Calculated properties

HfTiIr4Ga2 in Cmmm by WC (remark: doubtful: it includes the strain energy of another functional's geometry) => E_f -0.79 eV atom⁻¹
Sn2GeSi in I-42d by r2SCAN meta-GGA => compression modulus 59 GPa
Mn3In2F8 in C2/m by r2SCAN+U+rVV10 => electron effective mass 1.10 m₀
Ga2AlP2As in P-3m1 by r2SCAN meta-GGA => softest optical mode frequency at q = 0 (negative if unstable) 44.86 cm^-1
BaPdIn6 in P4/mmm by r2SCAN meta-GGA => electrical resistivity at 300 K 17.0 μΩ-cm
ordered YGa0.2Al0.8(110) surface in P4/mmm, 5.0 Å thick layer by HSE06 hybrid DFT => calculated energy band gap 0.00 eV
RaFe2AmO5 in P4/nmm by HSE06 hybrid DFT => calculated smallest direct band-gap energy Eg,dir 2.32 eV
YSi3 in I4/mmm, Ru substituting for Y (17-fold site), 1 in 8 by AM05 => density of states N(E) averaged over approximately EF ± 0.4 eV 0.368 states/eV per atom
Al0.375Ga0.625As0.8125P0.1875/Al0.8125Ga0.1875As0.3125P0.6875 on GaAs(001) by HSE06+SOC => conduction band discontinuity ΔEc (positive if higher in Al0.8125Ga0.1875As0.3125P0.6875) -0.419 eV, valence band discontinuity ΔEv (positive if higher in Al0.375Ga0.625As0.8125P0.1875) 0.407 eV, calculated Eg(Al0.375Ga0.625As0.8125P0.1875) 1.884 eV, calculated Eg(Al0.8125Ga0.1875As0.3125P0.6875) 1.872 eV
Mn2VO6 in P42/mnm by r2SCAN+U => average net Bader charge per Mn atom 2.05 e, average net Bader charge per V atom 2.27 e, average net Bader charge per O atom -1.06 e
tetragonal KN3(001)/tetragonal Sr2TiO4(001) by r2SCAN+rVV10 with HSE06 band edges => valence band discontinuity ΔEv (positive if higher in KN3) -1.01 eV, conduction band discontinuity ΔEc (positive if higher in KN3) 0.97 eV
Au3Sb(001) surface in Pmmn by r2SCAN meta-GGA => surface energy σ 0.39 J/m²
Bi2GeTeO8 in P-1 by r2SCAN+rVV10 => rigidity modulus 76 GPa, modulus of elasticity 190 GPa
Cd3Ga2 in P-3m1 by PET-OMat-S (machine-learned potential) => E_f 0.07 eV atom⁻¹
Sc5MgIn6 in Immm by r2SCAN meta-GGA => rigidity modulus 41.4 GPa, modulus of elasticity 104 GPa, Poisson's ratio 0.25, density ρ 5.85 g/cc, bulk modulus under hydrostatic loading 69.2 GPa, universal anisotropy factor AU 0.32
Fe7Al12 in P-1 by r2SCAN meta-GGA => d ln M/d ln V 1.38
CrSO4·3H2O in Cc by r2SCAN+U => K/μ 2.39, P-wave velocity VP 5.19 km s⁻¹, transverse speed of sound 2.69 km s⁻¹, mean sound speed 3.01 km s⁻¹, Debye temperature TD 426 K, lower limit of lattice thermal conductivity 1.3 W/mK
CuAlGeS4 in I-4 by r2SCAN meta-GGA => highest phonon frequency ω_max 468 cm^-1, frequency of the uppermost LO branch as q → 0 468 cm^-1, mean phonon frequency 246 cm^-1, first-moment Debye temperature 471 K, maximum phonon gap 37 cm^-1, zero-point vibrational energy 45.7 meV per atom
silicon(IV) oxide in P21 by HSE06 hybrid DFT => calculated energy band gap 7.38 eV [measured: SiO2 (amorphous, fused silica): band gap 9.0 eV (298 K)]
Nb6WRh in I4/mmm by DFT (PBEsol) => elastic constant C33 332.3 GPa, elastic constant C44 75.51 GPa, Voigt-Reuss-Hill Poisson ratio ν_VRH 0.338, longitudinal acoustic velocity (polycrystalline average) 5.514 km s⁻¹, polycrystalline transverse sound velocity 2.729 km s⁻¹, θD from elastic constants 356.4 K
VGaAsO in P4/nmm by r2SCAN meta-GGA => ρλ along the worst axis 286 ×10⁻¹⁶ Ω m²
RaMnP2O7 in P-1 by HSE06 hybrid DFT => largest magnitude of the magnetisation integrated over one Mn-centred atomic sphere 4.19 μB
Y2Pd2Si in C2/c by r2SCAN meta-GGA => elastic constant C44 47.6 GPa, elastic constant C55 37.7 GPa, elastic constant C66 46.4 GPa, elastic constant C15 -17.5 GPa, elastic constant C25 14.1 GPa, elastic constant C35 -4.3 GPa
C20H10N4S2 in P-1 by HSE06+D3(BJ) => calculated direct gap Eg,dir 1.449 eV
Au6InO8Cl in Fm-3m by r2SCAN meta-GGA => oxygen 2p occupation number per atom 4.9, EF-referenced center of mass of the occupied O 2p partial DOS -5.60 eV, chlorine 3p occupation number per atom 5.7, EF-referenced center of mass of the occupied Cl 3p partial DOS -1.93 eV
BaSnSiS4 in P21/m by r2SCAN+rVV10 => me* (DOS) 0.76 m₀, effective density of states in the conduction band at room temperature 1.7e+19 cm^-3, energy separation to the next conduction band 0.26 eV, hole effective mass mp* 1.1 m₀, mdh* 2.0 m₀, hole effective density of states (Nv) at room temperature 6.9e+19 cm^-3
spinel MnIn2O4 by r2SCAN+U => compression modulus 149 GPa
Mg8PdAu2 in Immm by r2SCAN meta-GGA => palladium 4d occupation number per atom 9.7, EF-referenced center of mass of the occupied Pd 4d partial DOS -3.16 eV, gold 5d occupation number per atom 9.8, EF-referenced center of mass of the occupied Au 5d partial DOS -5.29 eV
NaAgYInI6 in R3, ε_biax = -2% in the (0001) plane by r2SCAN meta-GGA => softest optical mode frequency at q = 0 (negative if unstable) 28.90 cm^-1
MgRh2P in Cmcm by r2SCAN meta-GGA => mean ε2 over 800–2500 nm (interband only, no Drude term) 27
ordered Sn0.5Ge2.5Pb in Pmm2 by HSE06 hybrid DFT => density of states N(E) averaged over approximately EF ± 0.2 eV 0.089 states/eV per atom
As2S2Se in R-3m by HLE17 => harmonic mean of the directional hole effective masses 0.570 m₀